compound; symmetry; theory; result
tetragonal InMoSi2; P4/mmm; r²SCAN+rVV10; "transport spin polarization (negative if minority spins dominate) 0.0 %; √⟨v_F²⟩ 6.18 10⁵ m/s; ω_p,min over all directions 1.19 eV; ρλ product 31.4 10⁻¹⁶ Ω m²; (ρλ)_min (best transport axis) 22.4 10⁻¹⁶ Ω m²; resistivity times electron mean free path along the axis where the product is largest 159.2 10⁻¹⁶ Ω m²"
Ba4CdGe6; P-6m2; PBE; "transport spin polarization (negative if minority spins dominate) 0.0 %; plasma frequency anisotropy ω_p,max/ω_p,mid 1.7"